DFT results

Y5Zn4Ga (P4/mmm) | r²SCAN | reflectance dip wavelength 400 nm | reflectivity at the bottom of the spectral dip 50 %
rhombohedral NaLuS2 (10-14) covered by cubic KCl (100) | r2SCAN+rVV10 | separation work 0.265 J/m^2 | shortest interatomic distance across the interface 2.80 Å | interfacial dipole shift -0.706 eV